First-principles data

Ca2GeSe4 in Ama2 by r2SCAN+rVV10 -> bulk elastic modulus 37 GPa
K2Na2SeTe in P4mm by PBEsol+SOC -> volume per atom 31.3 Å³ per atom
Zr$_3$TiNb$_3$N$_8$ in No. 166 by DFT (r2SCAN) -> lightness (L*) 81, colour parameter a* 6, b* (CIELAB color) 42, C* value in CIELAB color space 43
NbCoMo$_4$ in No. 35 by DFT (LDA) -> N(E) within ~0.2 eV of E$_F$ 0.783 states/eV per atom
BaZn$_2$Ga$_6$ in No. 123 by DFT (PBEsol) (remark: doubtful) -> N(E) within ~0.4 eV of E$_F$ 0.340 states/eV per atom
Cs$_2$W$_3$O$_9$(TeO$_3$) in No. 173 by revTPSS, Reuss's bound, as under hydrostatic pressure -> bulk elastic modulus 36 GPa
Li$_2$GeSiS$_4$ in No. 31 by DFT (r2SCAN) -> energy offset between the first and second valence bands 0.00 eV
Rb$_4$CaCd$_3$Cl$_{12}$ in No. 229 by r2SCAN+rVV10 -> asymmetry parameter of the electric field gradient at Cd 0.00
CsRbGa$_3$ in No. 139 by DFT (r2SCAN) -> energy above hull (E$_{hull}$) 5 meV per atom, cohesive energy 2.20 eV atom⁻¹, mass per unit volume 4.62 g/cm3
Tl$_3$Bi$_3$TiSe$_8$ in No. 166 by r2SCAN+rVV10 -> 3d orbital population per Ti atom (occupied states) 2.5, barycentre of the filled part of the Ti 3d band referenced to the valence band edge E$_v$ -2.30 eV, 4p orbital population per Se atom (occupied states) 4.6, barycentre of the filled part of the Se 4p band referenced to the valence band edge E$_v$ -2.40 eV
TaMnFeGa in No. 216 by DFT (r2SCAN) -> ħω_p (intraband, unscreened) 3.12 eV, lowest volume plasmon energy E$_p$ 18.92 eV, α$_s$ (opaque sample) 48 %, fraction of daylight transmitted by a 10-nm-thick film 23 %, interband ε$_2$ averaged over 800–2500 nm 32
Sm$_2$(C$_4$O$_4$)$_3$·4H$_2$O in No. 14 by r2SCAN+rVV10 -> in-plane effective electron mass m*$_e$,∥ 1.8 m0, electron effective mass m$_n$* (density of states) 4.8 m0, conduction band effective density of states N$_c$ at 300 K 2.6e+20 cm⁻³, energy offset of the second conduction band from the first 0.00 eV, effective mass of a hole (m*$_h$) 14 m0, in-plane hole effective mass 15 m0
Mn2As in P4/nmm, +1% uniaxial strain along [100] by DFT (r2SCAN) -> lowest zone-center optical phonon frequency (negative if imaginary) 92.78 cm-1
α-Sr3(PO4)2 in R-3m, holes by r2SCAN with spin–orbit coupling -> thermoelectric power (TEP) at 900 K with doping of 1e+18 per cubic centimetre 831 uV/K, thermoelectric power (TEP) at 900 K with doping of 1e+19 per cubic centimetre 633 uV/K, thermoelectric power (TEP) at 900 K with doping of 1e+20 per cubic centimetre 435 uV/K, thermoelectric power (TEP) at 900 K with doping of 1e+21 per cubic centimetre 239 uV/K
RbGdZnTe$_3$ in No. 63 by r2SCAN+rVV10 -> ΔE to next VB (same spin) 0.06 eV
Ca$_4$N$_2$ClI in No. 187 by DFT (PBEsol) -> volume per atom 20.2 Å³ per atom
vanadium on top of aluminum antimonide (001) by r2SCAN with HSE06 band edges (remark: this method failed a lab check: a barrier's change between two contacts on one III–V crystal; this method failed a lab check: a barrier's change between two nitrides or other such compounds on Si or Ge) -> E$_c$ − E$_F$ at the interface 1.00 eV, E$_F$ − E$_v$ at the interface 0.57 eV
Zr$_3$Mn$_2$Ga in No. 123 by DFT (r2SCAN) -> G 52.6 GPa, Young's modulus E 133 GPa, Poisson's ratio σ 0.26, mass per unit volume 6.65 g/cm3, K 94.0 GPa, universal anisotropic index 0.59
ordered In$_{0.5}$Ga$_{0.5}$S in No. 140 by r2SCAN with spin–orbit coupling (remark: The undoped crystal's own electrons and holes change the coefficient by 10 μV/K or more up to 10²⁰ per cm³ at 300 K, up to 10²⁰ at 600 K and up to 10²⁰ at 900 K, and the second set's often at heavier doping and lower temperature too. Those values, of which some even have their sign reversed, hang on the overlap, and on giving electrons and holes the same relaxation time. r2SCAN can close a real gap. HSE06 gives these bands no gap) -> intrinsic σ/τ at 300 K 9.8 ×10¹⁸ per Ω m s, intrinsic σ/τ at 600 K 13 ×10¹⁸ per Ω m s, intrinsic σ/τ at 900 K 18 ×10¹⁸ per Ω m s
Sn$_2$PtS$_4$Se$_2$ in No. 12 by PET-OMat-S+D3(BJ) (machine-learned potential) -> lowest zone-center optical phonon frequency (negative if imaginary) 56.15 cm-1
Nd$_2$V$_2$O$_4$(SeO$_3$)$_4$·H$_2$O in No. 15 by DFT (r2SCAN) (remark: 4f levels left out) -> energy above hull (E$_{hull}$) 0.0 meV per atom, mass per unit volume 4.52 g/cm3
CsK(ClO$_4$)$_2$ in No. 166 by hybrid DFT (HSE06) -> theoretical energy band gap 7.88 eV
R-3m NaErS2(10-14) on Cmcm AgCuS(010) by r2SCAN+rVV10 -> work of separation per unit area 0.49 J/m2, minimum atom–atom distance between film and substrate 2.80 Å, interface dipole potential step ΔV 0.27 eV
Ca$_2$YMg in No. 99 by DFT (r2SCAN) -> density of states at the Fermi level 0.88 per eV per atom